[PBE0] monoclinic hafnium(IV) oxide (P2_1/c), O-site S adjacent to O-site C (SO–CO) (remark: C_O–S_O(+4) may not be converged; a level of C_O–S_O may be missing): binding energy (positive if they attract) (C_O(+4) + S_O(0) → C_O–S_O(+4)) = 1.30 eV
[PBE0] monoclinic zirconium(IV) oxide, Zr-site Sr adjacent to Zr-site Nb (SrZr–NbZr): binding energy (positive if they attract) (Nb_Zr(+1) + Sr_Zr(-2) → Nb_Zr–Sr_Zr(-1)) = 0.58 eV, binding energy (positive if they attract) (Nb_Zr(0) + Sr_Zr(-2) → Nb_Zr–Sr_Zr(-2)) = 0.16 eV, binding energy (positive if they attract) (Nb_Zr(-1) + Sr_Zr(-2) → Nb_Zr–Sr_Zr(-3)) = -0.26 eV